{"compound": "BaNiO2", "space_group": "Cmcm", "method": "r2SCAN+U + spin-orbit coupling", "intrinsic Seebeck coefficient at 900 K with DOS scattering [uV/K]": 240}